{"formula": "amorphous Hf–Sr–O–N (24.7 at.% Hf, 17.9 at.% Sr, 37.3 at.% O and 20.1 at.% N)", "xc": "r2SCAN+rVV10", "remark": "a learned potential made the glass; this method failed its lab check; its conductivities tend to be low", "AF thermal conductivity at 100 K [W/(m K)]": 0.388, "AF thermal conductivity at 150 K [W/(m K)]": 0.496, "AF thermal conductivity at 200 K [W/(m K)]": 0.571, "AF thermal conductivity at 250 K [W/(m K)]": 0.624, "AF thermal conductivity at 400 K [W/(m K)]": 0.706, "AF thermal conductivity at 500 K [W/(m K)]": 0.731}